Calculated properties

* LiNi20Si2B6 [Fm-3m]: r2SCAN formation energy -0.32 eV per atom
* C2H7ClN4O4Te [P-1]: r²SCAN+D3(BJ) formation energy -0.21 eV per atom
* LiRhGeO4 [Imma]: r2SCAN formation energy -1.68 eV per atom
* MgInF3 [C2/m]: r²SCAN+rVV10 formation energy -2.99 eV per atom
* CsHoZnTe3 [Cmcm]: r²SCAN+rVV10 formation energy -1.30 eV per atom
* Rb3Sc2AlSb3H3 [R3]: PBEsol formation energy -0.40 eV per atom
* ScPt2In2 [Pmmn]: r2SCAN formation energy -0.89 eV per atom
* TlGeVCl6 [P312]: r²SCAN+U+rVV10 formation energy -1.18 eV per atom